Computed values

compound	symmetry	theory	result
Mg7Br12	R-3	r2SCAN+rVV10	unit-cell volume (hexagonal axes) 1495 Å³; number of atoms in the cell 57
CSi4	Imm2	GFN1-xTB (tight binding)	cell volume 341.7 Å³; number of formula units Z 4
SnGe	R-3m	AM05	unit cell volume (hexagonal axes) 347.7 Å³; number of formula units Z 6; volume per atom 28.98 Å³
Cs2As2TeSSe4	P1	PET-MAD-S 1.6 (machine-learned potential)	unit-cell volume 345.3 Å³; number of formula units Z 1; volume per atom 34.53 Å³